Computed values

We ran r2SCAN+U on AgMnF3 (C2/m, No. 12) and found that its volume of the conventional unit cell is 272.2 Å³ and its number of atoms in the cell is 20.
We ran HSEsol on Ga4SnS8 (R3m, No. 160) and found that its volume of the conventional unit cell (hexagonal axes) is 764.4 Å³, its number of formula units Z is 3 and its volume per atom is 19.60 Å³.
When hexagonal cadmium(II) telluride (P63mc, No. 186) is calculated with Stillinger-Weber (force field), the volume of the conventional unit cell is 136.0 Å³ and the number of atoms in the cell is 4.
When CoAl3O6 (R3, No. 146) is calculated with DFT-r2SCAN, the volume of the conventional unit cell (hexagonal axes, 30 atoms) is 255.3 Å³ and the volume per atom is 8.510 Å³.